Calculated properties

m-hafnia, pair made of a silicon substitutional on hafnium and a strontium substitutional on hafnium by r²SCAN (remark: the host may rearrange around Si_Hf–Sr_Hf(0); the host may rearrange around Sr_Hf(0)) => pairing energy for Si$_{Hf}$[0] + Sr$_{Hf}$[0] → (Si$_{Hf}$-Sr$_{Hf}$)[0] (positive if bound) 1.83 eV
MgCu4Sn-type LaMgNi$_{4}$, neutral nickel vacancy, nickel chemical potential at its upper limit by r²SCAN => formation enthalpy 1.36 eV